DFT results

When SiO2 covered by AgTi is calculated with r2SCAN with HSE06 band edges (remark: a learned potential made the glass; doubtful), the hole barrier height is 5.38 eV.

When orthorhombic Y2NiPtSi4 (Amm2, No. 38) is calculated with r²SCAN, the unscreened free-electron (Drude) plasma energy is 4.63 eV, the lowest bare plasma energy over all polarisations is 3.63 eV, the energy of the lowest-lying plasmon is 17.38 eV, the fraction of incident sunlight absorbed by an opaque specimen is 44 %, the T_lum (film thickness 10 nm) is 29 % and the hyperbolic window width is 0.00 eV.

When trigonal SrAl2C2 (P-3m1, No. 164) is calculated with r²SCAN, the G is 108 GPa, the elastic modulus is 250 GPa, the Poisson's ratio is 0.16, the theoretical density is 3.89 g/cm³, the bulk modulus B is 122 GPa and the universal anisotropy index A^U is 0.03.

We ran EV93 on rhombohedral Cs2PbSe2O8 (R-3m, No. 166) (lattice parameters set to Rb2PbSe2O8 values) and found that its average ε_∞ is 3.286, its directionally averaged long-wavelength refractive index is 1.813 and its double refraction (n_e − n_o) is -0.056.